r2SCAN+U run on Ca3MnNiO6 (R-3c) finished: quadrupole coupling size (Ni) = 18.2 MHz, highest NQR line (Ni) = 9.09 MHz, field gradient Vzz (Mn) = -0.37 ×10²¹ V/m², field gradient's asymmetry (Mn) = 0.00, quadrupole coupling size (Mn) = 2.93 MHz, highest NQR line (Mn) = 0.878 MHz